Computed values

r2SCAN+rVV10 run on Br23Cs8Pb8Tl (10-1) surface in No. 8 finished: γ_surf = 0.22 J m-2
r2SCAN+rVV10 run on Mg2Te3Zn (100) surface in No. 36 finished: γ_surf = 0.40 J m-2
r2SCAN+rVV10 run on Cs4I5In (310) surface in No. 79 finished: γ_surf = 0.18 J m-2
r²SCAN run on Chevrel phase Mo6Se8Yb (10-11) surface, a half-occupied layer of Yb termination above Se finished: γ_surf = 0.40 J m-2
r²SCAN run on Co2O3 (111) surface in No. 60, spin-restricted finished: γ_surf = 2.44 J m-2
r2SCAN+rVV10 run on AlN4Sc4Zr (21-30) surface in No. 194 finished: γ_surf = 2.21 J m-2
r²SCAN run on zircon-type BiO4V (101) surface finished: γ_surf = 0.46 J m-2
r²SCAN run on O9Si3SnSr (0001) surface in No. 188, a half-occupied layer of SrSn termination above 3 O finished: γ_surf = 1.71 J m-2
r2SCAN+rVV10 run on ordered CuInTe0.5S1.5 (20-1) surface in No. 5 finished: γ_surf = 0.59 J m-2
r²SCAN run on Rh2Ga2Ge in P-3m1, (10-10) surface, 14.3 Å film finished: γ_surf = 1.51 J m-2
r²SCAN run on antifluorite Be2Si (331) surface finished: γ_surf = 0.86 J m-2
r²SCAN run on AlGaMgS4 (121) surface in No. 82 finished: γ_surf = 0.72 J m-2
r²SCAN run on Au7Ir3Zr5 (010) surface in No. 8 finished: γ_surf = 1.43 J m-2
r²SCAN run on TaPt7 in P4/mmm, (211) surface finished: γ_surf = 2.16 J m-2
r²SCAN run on orthorhombic perovskite NaO3Ta (120) surface in No. 62 finished: γ_surf = 1.28 J m-2
r²SCAN run on Co2CuGe2 in Pmma, (011) surface finished: γ_surf = 1.53 J m-2
r2SCAN+rVV10 run on Si4Y2Zr3 (201) surface in No. 92 finished: γ_surf = 1.99 J m-2
r²SCAN run on AlGa2Y (10-12) surface in No. 164 finished: γ_surf = 0.90 J m-2
r²SCAN run on Mo3O12Rb2Se (10-12) surface in No. 159 (remark: perhaps lowered by a distortion) finished: γ_surf = 0.36 J m-2
r2SCAN+U run on BaNiO2 (010) surface in No. 63, Ba termination above 2 O finished: γ_surf = 0.66 J m-2
r²SCAN run on MnRh3 (110) surface in No. 221 finished: γ_surf = 2.33 J m-2
HSE06 run on L12 Pd3Sn (311) surface, thickness t = 3.6 Å (remark: doubtful: it includes the strain energy of another functional's geometry) finished: γ_surf = 1.44 J m-2
r²SCAN run on Li4Sn3Se8 in R-3m, (01-12) surface finished: γ_surf = 0.33 J m-2
r²SCAN run on cubic P2Si (110) surface, P termination above Si2P2 finished: γ_surf = 1.12 J m-2
r²SCAN run on AuGe6P6 (10-1) surface in No. 12 finished: γ_surf = 0.18 J m-2
r2SCAN+rVV10 run on Cs3HgBr5 in Pnma, (010) surface, ending in Cs over Br finished: γ_surf = 0.26 J m-2
r²SCAN run on Rb2LiRhBr6 in P-3m1, (11-20) surface, 10.9 Å film finished: γ_surf = 0.17 J m-2
r2SCAN+rVV10 run on chalcopyrite BeGeP2 (001) surface finished: γ_surf = 1.42 J m-2
PBEsol run on M'-O4TaYb (010) surface, thickness t = 5.3 Å finished: γ_surf = 0.69 J m-2
r²SCAN run on Na3Nb2O6Ta (0001) surface in No. 187 finished: γ_surf = 1.10 J m-2
r²SCAN run on CuRhS4Si (101) surface in No. 74, a half-occupied layer of Si termination above Cu finished: γ_surf = 0.92 J m-2
r2SCAN+U run on K3O4V (210) surface in No. 62 finished: γ_surf = 0.36 J m-2